At the DFT-r2SCAN level, InTi<sub>4</sub>C<sub>3</sub> [P6<sub>3</sub>/mmc] shows an EFG tensor eigenvalue V<sub>zz</sub> for In of -21.9 ×10²¹ V/m², a η of the EFG at In of 0.00, an absolute value of eQV_zz/h at the indium nucleus of 409 MHz and a frequency of the uppermost In NQR line of 68.2 MHz.
At the r2SCAN+rVV10 level, a random alloy of Cd0.886Zn0.114Se [F-43m] shows a V/N of 27.6 Å3/atom.
At the DFT-r2SCAN level, IrNb<sub>3</sub>P<sub>6</sub>O<sub>24</sub> [R3] shows a bulk modulus B<sub>0</sub> of 62 GPa.
At the DFT-r2SCAN level, AgAcO<sub>2</sub> [R-3m] shows a magnetic moment of 0.00 Bohr magnetons per atom.
According to DFT-r2SCAN, AlCu [Cm] has an absorptive part of the interband relative permittivity at 3 eV of 17 and an absorptive part of the interband relative permittivity at 5 eV of 6.6.
According to DFT (LDA), AlIrRuMg [F-43m] has a V/N of 13.5 Å3/atom.
At the HISS level, full-Heusler AlCo<sub>2</sub>Mn shows a D(E) averaged from about 0.4 eV below to about 0.4 eV above E<sub>F</sub> of 0.271 states/eV per atom, a spin polarization P close to the Fermi level of -13.46 % and a maximum local spin moment of 4.163 Bohr magnetons.
At the DFT-r2SCAN level, In<sub>3</sub>RuSc<sub>3</sub>Si<sub>2</sub> [P-62m] shows a lightness in the CIE L*a*b* color space of 76, an a* coordinate in CIELAB color space of -3, a b* coordinate in CIELAB colour space of -2 and a C*<sub>ab</sub> of 4.
According to HSE06 with spin–orbit coupling, hole-type charge carriers in C<sub>4</sub>H<sub>6</sub>ClLiO<sub>6</sub> [P-1] (remark: The holes are so heavy that they may hop rather than move in bands, which the calculation assumes) has a (S²σ/τ)_max at room temperature of 4.2 ×10¹⁰ W/(m K² s) and a (S²σ/τ)_max at T = 600 K of 3.6 ×10¹⁰ W/(m K² s).
According to r2SCAN with spin–orbit coupling, holes in RbAu3Se2 [P-3m1] has a S at carrier concentration 1e+18 cm⁻³ and T = 900 K of 625 uV/K, a S at carrier concentration 1e+19 cm⁻³ and T = 900 K of 428 uV/K, a S at carrier concentration 1e+20 cm⁻³ and T = 900 K of 241 uV/K and a S at carrier concentration 1e+21 cm⁻³ and T = 900 K of 96 uV/K.
At the r2SCAN+rVV10 level, SnSO4 [P-1] shows a mean force-constant self-term for Sn of 119 N/m, a mean force-constant self-term for S of 1186 N/m and a mean force-constant self-term for O of 342 N/m.
At the r2SCAN+U level, MgIn6WO12 [P-1] shows a largest local spin moment inside an integration sphere of 0.95 Bohr magnetons.